1. Ca3Rh4Si4 (No. 217): r2SCAN total magnetic moment per atom 0.0 μB/atom
2. AgMn2FeSe4 (No. 31): r2SCAN total magnetic moment per atom 0.6 μB/atom